Computed values

amorphous Ge25Si6Se69 was studied in HSE06 (remark: a learned potential made the glass), where its calculated bandgap without tail states equals 2.417 eV.

C₂₀H₁₁Br₂NO₂ (space group P1̄) was studied in r²SCAN+rVV10, where its principal component of the electric field gradient at the nitrogen site equals -9.48 ×10²¹ V/m², its asymmetry parameter η of the N EFG tensor equals 0.30, its N NQCC (absolute value) equals 4.69 MHz and its N NQR frequency ν_NQR (highest line) equals 3.87 MHz.

Ge₅SSeTe₃ (space group Cm) (+1% biaxial strain in the (001) plane) was studied in PET-OMAD-S (machine-learned potential), where its mean atomic volume equals 24 Å³/atom.

the bismuth osmium selenide BiOsSe (space group P2₁/c) was studied in r2SCAN, where its shear modulus μ equals 83.1 GPa, its E-modulus equals 206 GPa, its Poisson's ratio equals 0.24, its calculated density equals 12.4 g/cm3, its hydrostatic bulk modulus equals 130 GPa and its universal anisotropy index A^U equals 0.32. Measurements on BiOsSe (P21/c) find a density of 12.54 g/cm³ (arsenopyrite type, 298 K, X-ray density).

Within r2SCAN, the titanium palladium carbide Ti₃PdC (space group C2/m) is found to have a mean atomic volume of 14 Å³/atom.

Within r2SCAN, Te incorporated on the S sublattice (site 1 of 2) in Zn₃S₂Se (space group P6₃mc) (1 in 16) is found to have a unit-cell parameter a of 3.892 Å, a cell length c of 19.18 Å, a mean dopant–neighbour distance over the 4 closest atoms of 2.560 Å and a relative variation of the volume per atom of 1.687 %.

Within r²SCAN+rVV10, the BaF₂(110) [Fm3̄m]/ZnTe(110) [F4̄3m] interface is found to have an ideal work of separation of 0.533 J/m^2, a shortest distance across the interface of 2.05 Å and a dipole-induced potential shift at the interface of -2.21 eV.

the TiSi₂(010) [Cmcm]/RuGa₂(010) [Fddd] interface was studied in r²SCAN+rVV10 (remark: this method failed a lab check: work of separation), where its ideal work of separation equals 3.23 J/m^2.

Ba4BO7 (space group P1) (close pair) was studied in HSE06, where its calculated maximum gap around the Fermi energy equals 1.723 eV and its calculated gap between the highest occupied and lowest unoccupied levels equals 1.113 eV.

SrCaZnAsP (space group Cmc2₁) was studied in r2SCAN, where its static dielectric constant ε_0 equals 16.

Within r2SCAN, bismuth metasilicate (space group Cmc2₁) is found to have a static dielectric constant ε_0 of 35. In the lab, Bi2SiO5 (Cmc21) shows a static permittivity of 30 (orthorhombic).

Cu₇Zn₂Al intermetallic (space group Cmmm) was studied in r2SCAN, where its mean atomic volume equals 12 Å³/atom.

C14 WFe₂ was studied in r2SCAN, where its bulk modulus equals 229 GPa.

C20H10N2 (space group P-1) (at 4 GPa) was studied in rVV10 (remark: doubtful: the cell isn't fully relaxed), where its softest optical mode frequency at q = 0 (negative if unstable) equals 59.86 cm^-1.

NiGaO3 (space group P63/mmc) (-1% biaxial strain in the (11-20) plane) was studied in r2SCAN, where its net spin moment equals 0.2 μB per atom.

A neutral Ge vacancy in Nd2GeO5 (space group P21/c) (Ge-rich) was studied in r2SCAN, where its energy of formation equals 8.4 eV.